Calculated properties

- Ga₇AlN₅As₃ (P3m1), -3% biaxial strain in the (0001) plane: SevenNet-0 (machine-learned potential) lowest optical phonon at the zone centre (negative if imaginary) 47.02 cm⁻¹
- vacancy-ordered double perovskite Cs₂TiCl₆: r2SCAN+rVV10 mean Bader charge (Cs) 0.88 e, mean Bader charge (Ti) 2.12 e, mean Bader charge (Cl) -0.65 e